Simulation summary

1. KGaO₂ (potassium metagallate) in Pna2₁, #33: HISS unit-cell volume 244.3 Å³, number of atoms in the cell 16, volume per atom 15.27 Å³
2. Fe4N in Pm-3m: PBE (remark: doubtful) unit-cell volume 55.10 Å³, number of atoms in the cell 5
3. Cu2 O6 Ti1 Zr1 in C2/c, #15: r2SCAN unit-cell volume 898.4 Å³, number of formula units Z 8, volume per atom 11.23 Å³
4. Ag1 Pd5 in P4/mmm, #123: EAM (force field) unit-cell volume 90.42 Å³, number of formula units Z 1